DFT results

PET-OMAD-S (machine-learned potential) gives MoW₃Os₂Te₈ (#1) a bulk modulus of 46 GPa.

r2SCAN+rVV10 gives Fr₂TlBiI₆ (#225) a shear modulus of 7.0 GPa, a Young's modulus of 18.2 GPa, a Poisson ratio of 0.31, a density of 5.43 g/cm³, a hydrostatic bulk modulus of 15.7 GPa and a universal anisotropy index of 4.4.